Bi₃InTe₄ [Pm, monoclinic] by r2SCAN+rVV10 -> plasma frequency along the a axis 1.11 eV, ħω_p,b 1.09 eV, plasma frequency along the c axis 0.69 eV, largest principal plasma frequency 1.11 eV
ZrTe₃ [P2₁/m, monoclinic] by r2SCAN+rVV10 -> plasma frequency along the a axis 5.23 eV, ħω_p,b 2.31 eV, plasma frequency along the c axis 1.03 eV, largest principal plasma frequency 5.23 eV